Calculated properties

## NaHgZn4 in P-6m2
DFT-r2SCAN results
net moment: 0.00 μB/atom